DFT results

r2SCAN+rVV10 gives Li2Sr2Zn (C2/c) a net moment per formula unit of 0.00 μB.
PBEsol gives Nd2Cu2Cd (Cmmm) (remark: 4f moments left out) a net moment per formula unit of 0.00 μB.
optB86b-vdW gives VCuPd2 (F222) (remark: another spin order may be lower) a net moment per formula unit of 1.15 μB.
r2SCAN+rVV10 predicts that Sr2Ca4In3N3 (Cmcm) has a net moment per formula unit of 0.00 μB.